Simulation summary

Ba2LuO6Zr (space group C2/m, no. 12) by DFT-PBEsol => formation energy -3.11 eV/atom
TmRuSi (space group Pnma) by DFT-r2SCAN => formation energy -0.92 eV/atom